DFT results

According to r2SCAN+SOC, the Cr-Co-Rh compound CrCoRh₆ in P4/mmm has a Co orbital moment for magnetization along the c axis of 0.094 Bohr magnetons and a local orbital moment on Co for spin quantisation along the a axis of 0.083 Bohr magnetons.

At the r2SCAN+rVV10 level, Pm-3m PdCu3(100) on Pnma SrHfO3(010) (remark: this method failed a lab check: work of separation) shows a work of separation per unit area of 1.45 J m⁻².

At the r2SCAN with HSE06 band edges level, an O-on-F substitution in barium fluorotitanate (BaTiF₆) in R-3m shows a number of unpaired electrons in the +3 charge state of 0.00, a number of unpaired electrons in the +2 charge state of 1, a number of unpaired electrons in the +1 charge state of 0.00, a number of unpaired electrons in the 0 charge state of 1 and a number of unpaired electrons in the -1 charge state of 0.00.

According to OFR2, MnAu9Ni2 in P4/mmm (remark: doubtful: it includes the strain energy of another functional's geometry) has a formation enthalpy of 0.04 eV/atom.

According to r2SCAN meta-GGA, V4MnIr5 in P4/mmm (remark: metallic, and in good metals electrons carry most of the heat) has a B/G ratio of 2.16, a speed of longitudinal sound waves of 5.39 km s⁻¹, a speed of sound (transverse waves) of 2.89 km s⁻¹, an average speed of sound of 3.22 km s⁻¹, a θ_Debye of 401 K and a κL,min of 1.1 W m-1 K-1.

According to HSE06 hybrid DFT, Rb2AgTlF6 in C2/m has a calculated minimum direct band gap of 2.690 eV.

According to r2SCAN+rVV10, Bi₃InS₆ (bismuth indium sulfide) in R3m has a bulk modulus B of 36 GPa.

According to r2SCAN meta-GGA, LaSnO (lanthanum tin oxide) in P4/nmm has a plasma frequency of 4.44 eV, a √⟨v_F²⟩ of 9.23 ×10⁵ m/s, a ρλ of 25.4 ×10⁻¹⁶ Ω m², a lowest plasma frequency ωp of 1.23 eV, a maximum plasma frequency of 5.37 eV and a resistivity × MFP along the best axis of 18.1 ×10⁻¹⁶ Ω m².

At the DFT (PBEsol) level, tetragonal BaPbO3 in I4/mcm (-1% biaxial strain in the (100) plane) shows a lowest optical phonon frequency at Γ (imaginary shown as negative) of -80.24 cm-1.

According to r2SCAN meta-GGA, a (010) slab of lithium platinate (Li₂PtO₃) in C2/m (4.5 Å film) has a γ_surf of 2.99 J m⁻².

According to HSE06 hybrid DFT, interstitial H in SrLuCuS3 in Cmcm has a (−/+) defect level above the top of the valence band of 1.70 eV and a (−/+) defect level below the bottom of the conduction band of 0.57 eV.

According to r2SCAN+rVV10, AlP₃N₃HBr₄Cl₆ in P-1 has a conduction-band density-of-states effective mass of 13 m_0, a conduction band effective density of states Nc at 300 K of 1.2e+21 cm⁻³, an energy of the next conduction band above the lowest one of 0.00 eV, a density-of-states mass md* for holes of 16 m_0, an effective density of states in the valence band at 300 K of 1.6e+21 cm⁻³ and an energy spacing of the two uppermost valence bands of 0.04 eV.